gallium nitride, Li$_{i}$-As$_{N}$ pair
functional: HSE06
μ$_{spin}$(q = +2): 1 μB
μ$_{spin}$(q = +1): 0 μB

low quartz (silica), Hf$_{Si}$-C$_{Si}$ pair
functional: HSE06
remark: C_Si–Hf_Si can rearrange into a lower defect
μ$_{spin}$(q = +1): 1 μB
μ$_{spin}$(q = 0): 0 μB

beta-Si3N4 in P63/m, Ge on Si's site next to Si on N's site
functional: HSE06
remark: Ge_Si–Si_N(+1) can rearrange into a lower defect; the host may rearrange around Ge_Si–Si_N(+1); Ge_Si–Si_N can rearrange into a lower defect
μ$_{spin}$(q = +1): 0 μB

baddeleyite (zirconia), Ga$_{Zr}$-F$_{O}$ pair
functional: HSE06
remark: the host may rearrange around F_O–Ga_Zr(+2)
μ$_{spin}$(q = +2): 2 μB